Zr6RhSn2 (P-62m) was studied in r2SCAN meta-GGA, where its spectral reflectance R(λ) at 450 nm equals 48 %, its spectral reflectance R(λ) at 550 nm equals 51 %, its spectral reflectance R(λ) at 633 nm equals 55 % and its spectral reflectance R(λ) at 650 nm equals 55 %.
Y2Pd2Al (C2/c) was studied in r2SCAN meta-GGA, where its spectral reflectance R(λ) at 450 nm equals 43 %, its spectral reflectance R(λ) at 550 nm equals 59 %, its spectral reflectance R(λ) at 633 nm equals 65 % and its spectral reflectance R(λ) at 650 nm equals 66 %.
CaLaY2Se4 (P2/m) was studied in r2SCAN+rVV10, where its spectral reflectance R(λ) at 450 nm equals 6 %, its spectral reflectance R(λ) at 550 nm equals 27 %, its spectral reflectance R(λ) at 633 nm equals 43 % and its spectral reflectance R(λ) at 650 nm equals 47 %.
Within r2SCAN meta-GGA, MgAu6Zn6 (P6/mmm) is found to have a spectral reflectance R(λ) at 450 nm of 72 %, a spectral reflectance R(λ) at 550 nm of 76 %, a spectral reflectance R(λ) at 633 nm of 77 % and a spectral reflectance R(λ) at 650 nm of 77 %.
V2Au3 (P4/nmm) was studied in r2SCAN meta-GGA, where its spectral reflectance R(λ) at 450 nm equals 51 %, its spectral reflectance R(λ) at 550 nm equals 48 %, its spectral reflectance R(λ) at 633 nm equals 48 % and its spectral reflectance R(λ) at 650 nm equals 48 %.
LaCu2SbAs (P4/nmm) was studied in r2SCAN meta-GGA, where its spectral reflectance R(λ) at 450 nm equals 52 %, its spectral reflectance R(λ) at 550 nm equals 52 %, its spectral reflectance R(λ) at 633 nm equals 50 % and its spectral reflectance R(λ) at 650 nm equals 49 %.
Zr3Zn3C (Fd-3m) was studied in r2SCAN meta-GGA, where its spectral reflectance R(λ) at 450 nm equals 42 %, its spectral reflectance R(λ) at 550 nm equals 49 %, its spectral reflectance R(λ) at 633 nm equals 52 % and its spectral reflectance R(λ) at 650 nm equals 52 %.
RuRhAlSi (F-43m) was studied in r2SCAN meta-GGA, where its spectral reflectance R(λ) at 450 nm equals 43 %, its spectral reflectance R(λ) at 550 nm equals 42 %, its spectral reflectance R(λ) at 633 nm equals 44 % and its spectral reflectance R(λ) at 650 nm equals 45 %.